formula & symmetry & method & unit cell volume [Å³] & number of formula units Z & volume per atom [Å³] \\
\hline
Ta2Sn2S7Se & P3m1 & r2SCAN+D3(BJ) & 258.3 & 1 & 21.52 \\